First-principles data

Compound & Space group & System & Functional & Frequency ω at which the normalized cumulative κ$_{L}$ of 100 nm grains reaches 50% [1/cm] & Frequency ω at which the normalized cumulative κ$_{L}$ of 100 nm grains reaches 90% [1/cm] \\
\hline
Zn$_{2}$SiO$_{4}$ & I$\bar{4}$2m & at a temperature of 600 K & r²SCAN & 78 & 146 \\
AgCuFe$_{2}$O$_{4}$ & P$\bar{6}$m2 & at a temperature of 300 K & r2SCAN+U & 113 & 253 \\